{"formula": "Ta4AsSe8", "sg": "R3m", "case": "no spin", "xc": "r2SCAN+D4", "density [g/cm³]": 6.94, "states at Fermi level [per eV per atom]": 0.865}